DFT results

1. hexagonal Gd2O3 [P-3m1], +1% biaxial strain in the (10-10) plane: GGA-PBEsol net moment 2.80 μB per atom
2. Tl2CeAcSe4 [P2/m]: r2SCAN+rVV10 net moment 0.12 μB per atom
3. cubic Laves phase HfCo2: r²SCAN net moment 0.68 μB per atom
4. PdTi3Te6 [R-3]: r²SCAN net moment 0.00 μB per atom
5. Y2Fe8Os3Be6 [R-3m]: r²SCAN net moment 1.08 μB per atom
6. NaAgMnTe2 [Cm]: GGA-PBEsol net moment 0.00 μB per atom
7. Mg2Pt2Ga [Immm]: r²SCAN net moment 0.00 μB per atom
8. GaAlSb2 [I-42d]: r²SCAN net moment 0.00 μB per atom
9. K2In7Bi [P4mm]: r2SCAN+rVV10 net moment 0.00 μB per atom
10. L12 Fe3Ga, (001) biaxial strain, ε = +1%: r2SCAN+SOC net moment 1.82 μB per atom
11. RbRuS2 [C2/c]: r2SCAN+rVV10 net moment 0.00 μB per atom
12. ZnAl2GeSe6 [Pna2_1]: r2SCAN+rVV10 net moment 0.00 μB per atom